Calculated properties

crystal	theory	remark	EWF [eV]
Ir3Tc on amorphous ZrO2	r2SCAN	a learned potential made the glass; this method failed a lab check: effective work function on HfO₂	4.67
crystalline TiAlN2 on amorphous HfO2	r2SCAN	a learned potential made the glass; this method failed its lab check	3.542